Computed values

Task: estimate the r²SCAN result for Pd4GaSn (space group Pnma).
Answer: states at the Fermi level per eV per atom of its element (Pd 4d) 0.21, states at the Fermi level per eV per atom of its element (Ga 4s) 0.098, states at the Fermi level per eV per atom of its element (Ga 4p) 0.34, states at the Fermi level per eV per atom of its element (Sn 5s) 0.095 and states at the Fermi level per eV per atom of its element (Sn 5p) 0.38

Task: estimate the r²SCAN result for ScMg3Zn8 (space group R3m).
Answer: states at the Fermi level per eV per atom of its element (Sc 3d) 1.21 and states at the Fermi level per eV per atom of its element (Zn 3d) 0.009

Task: estimate the r²SCAN result for Y5Pd4Ag (space group P4/mmm).
Answer: states at the Fermi level per eV per atom of its element (Y 4d) 0.71, states at the Fermi level per eV per atom of its element (Pd 4d) 0.19 and states at the Fermi level per eV per atom of its element (Ag 4d) 0.063

Q: What does r²SCAN give for PtCu2Zn (space group P4/mmm)?
A: The states at the Fermi level per eV per atom of its element (Pt 5d) is 0.16, the states at the Fermi level per eV per atom of its element (Cu 3d) is 0.050 and the states at the Fermi level per eV per atom of its element (Zn 3d) is 0.009.

Task: estimate the r²SCAN result for CsCl-type scandium monoantimonide.
Answer: states at the Fermi level per eV per atom of its element (Sc 3d) 1.03, states at the Fermi level per eV per atom of its element (Sb 5s) 0.014 and states at the Fermi level per eV per atom of its element (Sb 5p) 0.36

Task: estimate the r²SCAN result for Sc2RhAl (space group P4/mmm).
Answer: states at the Fermi level per eV per atom of its element (Sc 3d) 0.55, states at the Fermi level per eV per atom of its element (Rh 4d) 0.43 and states at the Fermi level per eV per atom of its element (Al 3p) 0.25

Q: What does r²SCAN+rVV10 give for Ba3PdP4 (space group Immm)?
A: The states at the Fermi level per eV per atom of its element (Ba 5d) is 0.17, the states at the Fermi level per eV per atom of its element (Pd 4d) is 0.29 and the states at the Fermi level per eV per atom of its element (P 3p) is 0.23.

Q: What does r²SCAN+rVV10 give for Pd5IrSe12 (space group C2/m)?
A: The states at the Fermi level per eV per atom of its element (Pd 4d) is 0.074, the states at the Fermi level per eV per atom of its element (Ir 5d) is 0.36 and the states at the Fermi level per eV per atom of its element (Se 4p) is 0.25.